## Y$_4$PtGa$_{12}$ in Im$\bar{3}$m
r2SCAN results
absorption cross section per unit volume of a small sphere in water from 400 to 700 nm: 12 μm²/μm³
absorption cross section per unit volume of a small sphere in water from 700 to 1350 nm: 3.7 μm²/μm³

## Ti6MoRh5 in Cmmm
r2SCAN results
absorption cross section per unit volume of a small sphere in water from 400 to 700 nm: 10 μm²/μm³
absorption cross section per unit volume of a small sphere in water from 700 to 1350 nm: 4.9 μm²/μm³

## NiGaSb in F-43m
r2SCAN results
absorption cross section per unit volume of a small sphere in water from 400 to 700 nm: 11 μm²/μm³
absorption cross section per unit volume of a small sphere in water from 700 to 1350 nm: 6.3 μm²/μm³

## NiPt$_2$Ge$_3$ in C2/m
r2SCAN results
absorption cross section per unit volume of a small sphere in water from 400 to 700 nm: 17 μm²/μm³
absorption cross section per unit volume of a small sphere in water from 700 to 1350 nm: 5.9 μm²/μm³

## CaScSn2 in Amm2
r2SCAN results
absorption cross section per unit volume of a small sphere in water from 400 to 700 nm: 13 μm²/μm³
absorption cross section per unit volume of a small sphere in water from 700 to 1350 nm: 7.3 μm²/μm³

## Pd2Cu3Au in P4/mmm
r2SCAN results
absorption cross section per unit volume of a small sphere in water from 400 to 700 nm: 21 μm²/μm³
absorption cross section per unit volume of a small sphere in water from 700 to 1350 nm: 4.3 μm²/μm³

## Sc$_8$PTe$_4$S$_3$ in R$\bar{3}$m
r2SCAN results
absorption cross section per unit volume of a small sphere in water from 400 to 700 nm: 19 μm²/μm³
absorption cross section per unit volume of a small sphere in water from 700 to 1350 nm: 11 μm²/μm³

## Pd3PtAl3Ge in R3
r2SCAN results
absorption cross section per unit volume of a small sphere in water from 400 to 700 nm: 14 μm²/μm³
absorption cross section per unit volume of a small sphere in water from 700 to 1350 nm: 4.2 μm²/μm³